DFT results

1. Ca₈Rh₃Au₂ intermetallic (Cmmm): DFT (r2SCAN) density of states at the Fermi level with spin-orbit coupling 0.33 per eV per atom
2. HfTa₄Mo₅ intermetallic (P4/mmm): DFT (r2SCAN) density of states at the Fermi level with spin-orbit coupling 0.89 per eV per atom
3. ScHfPt intermetallic (Pnma): DFT (r2SCAN) density of states at the Fermi level with spin-orbit coupling 0.51 per eV per atom, spin-orbit-corrected cohesive energy E_coh 6.07 eV atom⁻¹
4. titanium palladium antimonide (TiPd₈Sb₂) (Immm): DFT (r2SCAN) density of states at the Fermi level with spin-orbit coupling 0.30 per eV per atom